Simulation summary

Within DFT (r2SCAN), Zr6FeAl2 on GaN(0001) is found to have an areal energy density of the interface of -0.61 J m-2.